r2SCAN meta-GGA gives AgAuS4 (P2/c) a volume of the conventional unit cell (Z = 2) of 250.1 Å³.

DFT (PBEsol) gives TiMoCN (R-3m) a volume of the conventional unit cell (hexagonal axes, 24 atoms) of 234.7 Å³.

r2SCAN+D3(BJ) predicts that HfCdO3 (R-3) has a volume of the conventional unit cell (hexagonal axes, Z = 6) of 390.5 Å³.

r2SCAN meta-GGA predicts that Mg2V3O8 (P63mc) (remark: doubtful: the cells may differ in a second way, such as a distortion that only some of them made, so their differences needn't come from the stated change) has a volume of the conventional unit cell (26 atoms) of 268.9 Å³.

r2SCAN meta-GGA predicts that MoRh2O6 (P4_2/mnm) has a volume of the conventional unit cell of 192.8 Å³ and a number of atoms in the cell of 18.

DFT (PBE) predicts that Al9HfTaTi (Fmm2) has a volume of the conventional unit cell of 787.2 Å³ and a number of formula units Z of 4.

DFT (PBEsol) gives InBN2 (P-4m2) a volume of the conventional unit cell of 39.50 Å³, a number of formula units Z of 1 and a volume per atom of 9.875 Å³.

r2SCAN+rVV10 gives Sc2Mg2O (Fd-3m) a volume of the conventional unit cell of 828.0 Å³ and a number of formula units Z of 8.

r2SCAN+rVV10 gives Pb2Cs3Br3Cl4 (Immm) a volume of the conventional unit cell (Z = 2) of 948.7 Å³ and a volume per atom of 39.53 Å³.

r2SCAN meta-GGA predicts that GaIn3Sc3N7 (R3m) has a volume of the conventional unit cell (hexagonal axes, 42 atoms) of 488.3 Å³.

DFT-LDA gives IrRu2MoO8 (Cmm2) a volume of the conventional unit cell (24 atoms) of 249.7 Å³.

vdW-DF3-opt2 gives filled skutterudite CeFe4P12 (Im-3) a volume of the conventional unit cell (Z = 2) of 468.2 Å³.